DFT results

[r2SCAN meta-GGA] VAg2 (Cmcm, No. 63): magnetic moment = 0.00 μB/formula unit
[r2SCAN meta-GGA] BiHgScS4 (C2/m, No. 12): magnetic moment per formula unit = 0.00 μB
[r2SCAN meta-GGA] LaBe2PN4 (P3121): total magnetic moment = 0.00 μB/formula unit
[r2SCAN meta-GGA] GdAl3 (Pm-3m): magnetic moment = 0.00 μB/formula unit
[DFT (PBE)] Cr2(CN2)3 (C2/m, No. 12): magnetic moment = 0.00 μB per formula unit
[r2SCAN meta-GGA] ZnThN2 (P3m1, No. 156): total spin moment = 0.00 μB per formula unit
[PBE+U] La2YCr3O9 (P63cm) (remark: another spin order may be lower): magnetic moment = 9.0 μB/formula unit
[r2SCAN+rVV10] FeGa4As4Se (Cm, No. 8): magnetic moment = 0.00 μB per formula unit
[r2SCAN meta-GGA] Zn2In (P63/mmc): M_tot per f.u. = 0.00 μB
[r2SCAN meta-GGA] BaMnN2 (Cmce): total spin moment per formula unit = 0.00 μB
[HSE06 hybrid DFT] YFeB (P4/nmm, No. 129): total spin moment per formula unit = 1.70 μB
[DFT (PBEsol)] VFeCoNi (Pmmm, No. 47) (remark: doubtful): magnetic moment per formula unit = 1.76 μB